First-principles data

| compound | symmetry | case | theory | remark | result |
|---|---|---|---|---|---|
| Cu₈Mg₃Sr | No. 160 | - | DFT-r2SCAN | - | shear modulus 33.8 GPa; Young's modulus 89.3 GPa; Poisson ratio 0.32; density 6.05 g/cm³; hydrostatic bulk modulus 83.4 GPa; universal anisotropy index 0.20 |
| MnCoAs | Pnma | - | DFT-r2SCAN | - | magnetic moment 1.03 μB/atom |
| AlGaMgTe₃Se | No. 1 | mobile holes (h⁺) | HSE06 + spin-orbit coupling | - | highest power factor over relaxation time (300 K) 10 ×10¹⁰ W/(m K² s); highest power factor over relaxation time (600 K) 28 ×10¹⁰ W/(m K² s); highest power factor over relaxation time (900 K) 40 ×10¹⁰ W/(m K² s) |
| Sr3Ga4O9 | P-1 | O vacancy, site 2i at 0.3 0.64 0.91, in the growth that favours it most | r²SCAN with HSE06 band edges | further charges may be stable | formation energy with Fermi level at valence band top (charge +2) -4.44 eV; formation energy with Fermi level at valence band top (charge +1) -1.41 eV; formation energy with Fermi level at valence band top (charge 0) 0.51 eV |
| (110)-oriented AuNaC₂ surface | No. 123 | 5.3 Å thick layer | PBEsol+D3 | - | surface ionization energy 5.69 eV |
| orthorhombic CuGeO₃ | No. 51 | - | r²SCAN+rVV10 | - | mean phonon frequency (Cu) 212 cm-1; mean phonon frequency (Ge) 293 cm-1; mean phonon frequency (O) 483 cm-1 |
| Sn₂Ir₂La | No. 129 | Ir-193 Mossbauer data | DFT-r2SCAN | - | mean isomer shift against Ir metal -0.24 mm/s |
| TaS₅ | No. 11 | mobile holes (h⁺) | r²SCAN + spin-orbit coupling | The undoped crystal's own electrons and holes change the coefficient by 10 μV/K or more up to 10²¹ per cm³ at 300 K, up to 10²¹ at 600 K and up to 10²¹ at 900 K, and the second set's often at heavier doping and lower temperature too. Those values, of which some even have their sign reversed, hang on the overlap, and on giving electrons and holes the same relaxation time. r2SCAN can close a real gap. HSE06 gives these bands no gap | Seebeck coefficient at 300 K (doping 1e+18 per cm³) -6 μV/K; Seebeck coefficient at 300 K (doping 1e+19 per cm³) -6 μV/K; Seebeck coefficient at 300 K (doping 1e+21 per cm³) -9 μV/K |
| I-42m Cu2ZnGeS4(001) on Pnma MoO3(100) | - | - | r²SCAN+rVV10 | - | work of separation 0.59 J/m²; shortest distance across 1.97 Å; interface dipole -1.67 eV |
| NbCs₂SBr₅ | No. 107 | - | r²SCAN+rVV10 shifted to the HSE06 gap | - | computed onset above band gap 0.46 eV; onset of direct absorption at 10 per μm 3.28 eV; direct absorption at 589 nm 0.00 per μm; efficiency of an ideal solar cell 0.5 μm thick by direct absorption 7.3 % |
| AlCoMnTa | No. 216 | - | PET-OMat-S+D3(BJ) (machine-learned potential) | - | longitudinal speed of sound in a polycrystal 6.194 km/s; transverse speed of sound in a polycrystal 3.598 km/s; elastic Debye temperature 509.4 K |
| BaV₂O₆·H₂O | No. 19 | - | DFT-PBEsol | - | formation energy -2.29 eV/atom |